rhombohedral Al3InN2Sb2 (R3m, No. 160) by PET-OMAD-S (machine-learned potential) => unit cell volume (hexagonal axes) 473.5 Å³, number of atoms in the cell 24
NaPO3 (C2/c) by r2SCAN => unit cell volume 473.2 Å³, number of atoms in the cell 40, volume per atom 11.83 Å³
α-cristobalite GeO2 (P41212, No. 92) by SevenNet-0 (machine-learned potential) => unit cell volume (Z = 4) 189.0 Å³
Ti3Mo2Al (P4/mmm) by PBEsol => unit cell volume (6 atoms) 93.68 Å³, volume per atom 15.61 Å³
Ta3GeC (Cmcm) by PET-OMAD-S (machine-learned potential) => unit cell volume (20 atoms) 287.2 Å³
hexagonal AlCuCa (P-6m2, No. 187) by r2SCAN => unit cell volume 63.96 Å³, number of formula units Z 1
rhombohedral Bi2CaLi4 (R-3m, No. 166) by PET-MAD-S 1.6 (machine-learned potential) => unit cell volume (hexagonal axes, Z = 3) 487.2 Å³
monoclinic AuKSe3 (C2/c, No. 15) by r²SCAN+rVV10 => unit cell volume (Z = 4) 564.6 Å³
tetragonal LiO4Cl (I-42m, No. 121) by PBEsol => unit cell volume 146.5 Å³, number of atoms in the cell 12
trigonal MoTiS2Se2 (P3m1, No. 156) by PBE+D3(BJ) => unit cell volume 227.9 Å³, number of atoms in the cell 12
rock-salt SnSe by LDA => unit cell volume (8 atoms) 204.0 Å³
hexagonal Ga3Ni2Sc (P6/mmm, No. 191) by r2SCAN => unit cell volume (6 atoms) 87.18 Å³, volume per atom 14.53 Å³
tetragonal Al4NAs2P (I-4, No. 82) by LDA => unit cell volume 285.8 Å³, number of formula units Z 2
orthorhombic AlSrH5 (Pbcm, No. 57) by r2SCAN => unit cell volume 290.4 Å³, number of formula units Z 4
V8Mo (I4/mmm) by SevenNet-0 (machine-learned potential) => unit cell volume 247.5 Å³, number of atoms in the cell 18, volume per atom 13.75 Å³
B1 SrS by LDA => unit cell volume 207.6 Å³, number of formula units Z 4, volume per atom 25.94 Å³